{"formula": "vertical SnSe2/WSi2N4 heterostructure of monolayers", "xc": "r²SCAN+rVV10", "remark": "unreliable, as it has next to no gap", "binding energy [meV/Å²]": 16.0, "spacing [Å]": 3.43, "interface dipole [eV]": 0.133}
{"formula": "InSe on MoS2", "xc": "r²SCAN+rVV10", "binding energy [meV/Å²]": 14.26, "spacing [Å]": 3.489, "interface dipole [eV]": -0.008}
{"formula": "vertical phosphorene/MgAl2S4 heterostructure of monolayers", "xc": "r²SCAN+rVV10", "binding energy [meV/Å²]": 14.93, "spacing [Å]": 3.608, "interface dipole [eV]": 0.101}
{"formula": "vertical WSeTe/PdSe2 heterostructure of monolayers", "xc": "r²SCAN+rVV10", "binding energy [meV/Å²]": 16.4, "spacing [Å]": 3.51, "interface dipole [eV]": -0.176}
{"formula": "vertical Mo0.75W0.25Te2/MoTeS heterostructure of monolayers", "xc": "r²SCAN+rVV10", "binding energy [meV/Å²]": 18.0, "spacing [Å]": 3.56, "interface dipole [eV]": -0.217}
{"formula": "vertical PtSTe/MoSe2 heterostructure of monolayers", "xc": "r²SCAN+rVV10", "binding energy [meV/Å²]": 16.0, "spacing [Å]": 3.71, "interface dipole [eV]": -0.0698}
{"formula": "vertical Mo0.25W0.75S2/HfSSe heterostructure of monolayers", "xc": "r²SCAN+rVV10", "binding energy [meV/Å²]": 15.92, "spacing [Å]": 3.399, "interface dipole [eV]": -0.028}